According to r²SCAN+U, BiNi2O10Sr5 (I4/mmm) has a magnetisation μ0M of 0.047 T and a spin polarization ratio at the Fermi level of 93 %. According to r²SCAN+rVV10, scandium tribromide (R-3) (remark: without LO-TO splitting) has an ω_max(Γ) of 298 1/cm. According to r²SCAN+rVV10, marcasite-type ruthenium diarsenide (Pnnm) has a crystallographic density Dx of 8.31 g cm⁻³, an energy relative to the most stable decomposition products of -143 meV per atom and a cohesive energy of 4.74 eV/atom. In the lab, it shows a density of 8.364 g/cm³ (loellingite, 298 K). At the r²SCAN level, LaIrGa2 (P21/m) shows a ⟨V_Bader⟩(La) of 21.9 Å3, a ⟨V_Bader⟩(Ir) of 24.1 Å3 and a ⟨V_Bader⟩(Ga) of 17.6 Å3. At the r²SCAN level, Li2AlH5 (Cmcm) shows a conduction-band effective mass of 0.58 m0. According to PBEsol, Cd4MgO5 (I4/m) (-2% biaxial strain in the (100) plane) has a softest optical mode frequency at q = 0 (negative if unstable) of 99.13 1/cm. At the r²SCAN+rVV10 level, P-6m2 LiPd(0001) on Fm-3m ZrN(100) shows a work of separation W_sep of 2.58 J m⁻², a minimum atom–atom distance between film and substrate of 2.71 Å and a work function of LiPd minus that of ZrN of 3.08 eV. At the r²SCAN+rVV10 level, PuSe4Tl2U (P2/m) shows a density-of-states mass of conduction electrons of 5.7 m0, an electron effective density of states (Nc) at room temperature of 3.4e+20 per cm³, a separation between the lowest conduction band and the next one of the same spin of 0.07 eV, a mh of 6.5 m0, an effective hole mass for density of states calculations of 4.2 m0 and an effective density of states in the valence band at room temperature of 2.2e+20 per cm³. According to PBE0, the Vac_Si-C_Si associate in beta-silicon nitride (P63/m) (remark: the host may rearrange around C_Si–v_Si(-2); C_Si–v_Si(-4) may not be converged; C_Si–v_Si can rearrange into a lower defect) has a (-4/-2) thermodynamic transition level above the valence band edge of 3.83 eV. At the r²SCAN level, In2LiPd (Fm-3m) shows a vibrational Helmholtz energy A_vib at 50 K of 28 meV per atom, a vibrational Helmholtz energy A_vib at 100 K of 22 meV per atom, a vibrational Helmholtz energy A_vib at 200 K of -2 meV per atom, a vibrational Helmholtz energy A_vib at 298 K of -36 meV per atom, a vibrational Helmholtz energy A_vib at 600 K of -186 meV per atom and a vibrational Helmholtz energy A_vib at 1000 K of -443 meV per atom. At the r²SCANh level, Hg5S12Zn7 (C2) shows a theoretical direct band gap of 1.82 eV, a theoretical band-gap energy (incl. SOC) of 1.81 eV, a crystallographic density Dx of 5.83 g cm⁻³ and an energy relative to the most stable decomposition products of 19 meV per atom. At the r²SCAN level, MgCa2F6 (P-31m) (-3% uniaxial strain along [0001]) shows an atomic volume of 13 Å3/atom.